Calculated properties

tetragonal RbLiOsO₄ (space group I4̄)
functional: hybrid DFT (HSE06)
calculated band gap: 2.46 eV

Ca2CoPtN (space group P4/mmm)
functional: PET-OMat-S (machine-learned potential)
volume: 17.6 Å³ per atom

orthorhombic BaSr₃Ge₂ (space group Pmc2₁), holes in the valence band
functional: HSE06 + spin-orbit coupling
Seebeck coefficient at 600 K (doping 1e+18 per cm³): 495 μV/K
Seebeck coefficient at 600 K (doping 1e+19 per cm³): 344 μV/K
Seebeck coefficient at 600 K (doping 1e+20 per cm³): 173 μV/K

monoclinic La₅Al₂ (space group C2/c)
functional: DFT (r2SCAN)
magnetic moment: 0.00 μB per atom

tetragonal Cd₃ZnTe₄ (space group I4̄2m), Ce_Cd defect, Wyck. 2a, frac. coords. 0 0 0, most defect-favoring growth limit
functional: r²SCAN+rVV10 with HSE06 band edges
remark: further charges may be stable
formation energy with Fermi level at valence band top (charge +2): 1.13 eV
formation energy with Fermi level at valence band top (charge +1): 0.53 eV

orthorhombic cupric oxide (space group Pnma)
functional: r²SCAN+D3(BJ)
calculated band gap: 0.00 eV

monoclinic CaHBr₂ (space group C2/m)
functional: hybrid DFT (HSE06)
calculated least direct gap: 6.26 eV
calculated band gap with spin-orbit coupling: 6.02 eV
calculated least direct gap with spin-orbit coupling: 6.14 eV

hexagonal LaAu₅ (space group P6/mmm), Ba_La defect, site fraction 1/6
functional: MACE-MPA-0 (machine-learned potential)
substitution energy: 0.20 eV

cubic SiAs₄Se₈ (space group F4̄3m), holes in the valence band
functional: r²SCAN + spin-orbit coupling
remark: The undoped crystal's own electrons and holes change the coefficient by 10 μV/K or more up to 10¹⁸ per cm³ at 600 K and up to 10¹⁹ at 900 K, and the second set's often at heavier doping and lower temperature too. Those values, of which some even have their sign reversed, hang on the gap, and on giving electrons and holes the same relaxation time. r2SCAN usually makes a gap too narrow. HSE06 gives these bands a gap of 0.98 eV
Seebeck coefficient at 600 K (doping 1e+18 per cm³): 622 μV/K
Seebeck coefficient at 600 K (doping 1e+19 per cm³): 475 μV/K
Seebeck coefficient at 600 K (doping 1e+20 per cm³): 281 μV/K
Seebeck coefficient at 600 K (doping 1e+21 per cm³): 103 μV/K

monoclinic Ba₂La₂Ge₄O₁₃ (space group C2/c)
functional: r²SCAN shifted to the HSE06 gap
onset of direct absorption at 1 per μm: 5.80 eV
calculated onset above band gap: 0.18 eV
onset of direct absorption at 10 per μm: 6.62 eV
direct absorption at 589 nm: 0.00 per μm
efficiency of an ideal solar cell 0.5 μm thick by direct absorption: 0.0 %

InSe(0001) (P6₃/mmc)/rhombohedral Sr₃V₂O₈(0001)
functional: r²SCAN+rVV10 with HSE06 band edges
valence offset (film less substrate): 0.04 eV
conduction offset (film less substrate): -4.07 eV

hexagonal Ba₂Ag₂AsP (space group P6̄m2)
functional: HSE06 + spin-orbit coupling
undoped Seebeck coefficient (a, 600 K): 278 μV/K
undoped Seebeck coefficient (a, 900 K): 184 μV/K
undoped Seebeck coefficient (c, 600 K): 78 μV/K
undoped Seebeck coefficient (c, 900 K): 64 μV/K

tetragonal CuAlSnSe₄ (space group I4̄)
functional: r²SCAN0
onset of strong absorption (10 per μm): 3.121 eV
reflectance at 589 nm: 21.29 %
refractive index at 589 nm: 2.713
extinction coefficient at 589 nm: 0.000
refractive index at 193 nm: 2.634
extinction coefficient at 193 nm: 1.438

hexagonal Na₂TaVSe₄ (space group P6̄m2)
functional: DFT (r2SCAN)
field gradient Vzz (Na): -0.70 ×10²¹ V/m²
field gradient's asymmetry (Na): 0.03
quadrupole coupling size (Na): 1.75 MHz
highest NQR line (Na): 0.877 MHz
field gradient Vzz (Ta): -9.95 ×10²¹ V/m²
field gradient's asymmetry (Ta): 0.03

CaFe3F9 (space group P21/m)
functional: hybrid DFT (HSE06)
calculated band gap: 1.64 eV

trigonal YSc₂N₃ (space group P3̄m1), conduction electrons
functional: r²SCAN + spin-orbit coupling
remark: The undoped crystal's own electrons and holes change the coefficient by 10 μV/K or more up to 10¹⁹ per cm³ at 600 K and up to 10¹⁹ at 900 K, and the second set's often at heavier doping and lower temperature too. Those values hang on the gap, and on giving electrons and holes the same relaxation time. r2SCAN usually makes a gap too narrow. HSE06 gives these bands a gap of 0.90 eV
highest power factor over relaxation time (300 K): 9.9 ×10¹⁰ W/(m K² s)
highest power factor over relaxation time (600 K): 27 ×10¹⁰ W/(m K² s)
highest power factor over relaxation time (900 K): 47 ×10¹⁰ W/(m K² s)